Calculated properties

intermetallic Ti$_{3}$Mn$_{2}$Ga (space group P4/mmm, no. 123) by r²SCAN -> total magnetic moment 0.00 μB per formula unit
YNbO$_{3}$ (yttrium niobium oxide) (space group Pbcm, no. 57) by r²SCAN -> total magnetic moment 0.00 μB per formula unit
intermetallic Sc$_{3}$Mg$_{3}$In$_{2}$ (space group Pm, no. 6) by r²SCAN+rVV10 -> total magnetic moment 0.00 μB per formula unit
hexagonal Ag2O (space group P-3m1) by r²SCAN+D4 (remark: the magnetic order is undecided) -> total magnetic moment 0.35 μB per formula unit
Rb3C6F2 (space group R-3m) by r²SCAN -> total magnetic moment 0.00 μB per formula unit
Fe11Si (space group Cmmm) by HSE -> total magnetic moment 29.31 μB per formula unit
Y3FeTe (space group P21/m) by r²SCAN+rVV10 -> total magnetic moment 0.00 μB per formula unit
intermetallic CoNi$_{2}$Cu (space group P4/mmm, no. 123) by LDA -> total magnetic moment 2.52 μB per formula unit